Calculated properties

[DFT (r2SCAN)] USbS (P4/nmm, No. 129): unit-cell volume = 148.3 Å³, number of atoms in the cell = 6
[DFT (PBEsol)] WMo2N3 (P-3m1, No. 164): volume of the unit cell = 118.3 Å³, number of atoms in the cell = 12